Simulation summary

TiVCr$_4$ (space group F$\bar{4}$3m) / PBEsol / softest optical mode frequency at q = 0 (negative if unstable): 227.6 cm⁻¹
RbTbIn2I6 (space group R3) / HSE06 (remark: 4f levels left out) / calculated band-gap energy: 3.10 eV
copper manganese arsenide (space group Pnma), copper self-interstitial ($\mathrm{Cu_{i}}$) / r²SCAN / partial atomic volume of a single added Cu atom: 17.5 Å^3 / change in total magnetic moment of the cell on adding one Cu atom: 0.14 μ_B
Zn$_2$Ga$_2$Sn (space group I4/mmm) / r²SCAN / formation enthalpy: 0.11 eV atom⁻¹
Li2Tl2USe4 (space group C2/m) / HSE06 / calculated minimum direct energy gap: 2.49 eV
Y$_2$Au$_6$Ga (space group P$\bar{3}$m1) / r²SCAN / plasma frequency ω$_p$: 4.73 eV / square root of the mean-square Fermi velocity: 6.67 ×10⁵ m/s / electrical resistivity times electron MFP: 16.2 ×10⁻¹⁶ Ω m² / lowest Drude plasma frequency: 4.21 eV / maximum Drude plasma frequency: 4.97 eV / ρλ product along the best axis: 15.3 ×10⁻¹⁶ Ω m²
Cs$_2$CoSiO$_4$ (space group Cmc2$_1$) / r2SCAN+U (remark: without LO-TO splitting) / highest-frequency Γ mode without LO–TO splitting: 968 cm⁻¹
La$_4$PdTe$_4$ (space group P$\bar{4}$3m), NSP calculation / r²SCAN / bulk modulus: 55 GPa